Simulation summary

Ru₃NbTaCa (space group I4/mmm) / HSE06 / theoretical band gap 0.00 eV
amorphous Co77B16Hf7 / r2SCAN (remark: a learned potential made the glass) / mass per unit volume 9.307 g/cc / average number of nearest neighbors per atom 12.195 / mean bond length ⟨d⟩ 2.471 Å / formation energy per atom -0.023 eV/atom
CuV2O6 (space group P-1), +1% uniaxial strain along [001], other dimensions held / rev-vdW-DF2+U / net spin moment 0.11 μB per atom
Bi₂Sr₂O₂Te₃ (space group C2/m) / r2SCAN+rVV10 / elastic stiffness constant C46 -1.4 GPa
IrCa₃O₆ (space group R-3), at 300 K / r2SCAN / lattice thermal conductivity along the a axis 7.7 W m-1 K-1 / κ_lat (b axis) 7.7 W m-1 K-1 / c-axis lattice thermal conductivity 7.1 W m-1 K-1
iron indium selenide (space group I-4), Cu(Fe), 1 in 5 / AM05 / total magnetization of the cell 17 μ_B / max. atomic spin moment m_s 3.511 μ_B
silver zinc tin sulfide (space group I-42m), +1% biaxial strain in the (110) plane / PET-OMAD-S (machine-learned potential) (remark: without LO-TO splitting) / highest optical phonon frequency at Γ 325 cm^-1
Zn₄FeLu (space group F-43m) / PBEsol / elastic tensor component C44 67.94 GPa / max. atomic spin moment m_s 1.604 μ_B / Voigt-Reuss-Hill Poisson ratio ν_VRH 0.261 / aggregate compressional wave velocity V_P 4.604 km s⁻¹ / aggregate shear-wave velocity V_S 2.620 km s⁻¹ / Debye temperature from elastic wave velocities 355.0 K
NiCoCeSb₂ (space group P4/nmm) / PBEsol / enthalpy of formation -0.61 eV/atom
NaNdS₂O₈ (space group P-1), at 300 K / r2SCAN / lattice thermal conductivity κ_L of an individual 100 nm crystallite along the a axis 1.5 W m-1 K-1 / κ_L along b in a single 100 nm grain 1.3 W m-1 K-1 / lattice thermal conductivity κ_L of an individual 100 nm crystallite along the c axis 1.2 W m-1 K-1
Sn₂Pb₂MgTe₅ (space group R3m) / vdW-DF-C09 / atomic volume 31.8 A^3/atom
CrGd₆O₁₂ (space group R-3) / r2SCAN / atomic volume 13.7 A^3/atom
Co₂CrTi₃ (space group P-3m1) / r2SCAN+rVV10 (remark: the magnetic order is undecided) / largest site-resolved magnetic moment 1.17 μ_B / saturation magnetisation μ_0M_s 0.22 T / absolute DOS spin polarization at E_F 19 % / energy by which FM order is favored over the best competing order 1 meV per magnetic atom
non-crystalline 79TiO₂·21BaO / r2SCAN with HSE06's shift (remark: a learned potential made the glass) / theoretical Tauc gap 4.255 eV / index of refraction at 633 nm 2.198
Rh₂Gd (space group Fd-3m) / PBE0 / net spin moment 2.33 μB per atom [measured: saturation moment per atom = 2.27 μB (cubic Laves)]
Ga₂Co₂Y (space group P4/nmm) / r2SCAN / atomic volume 16.0 A^3/atom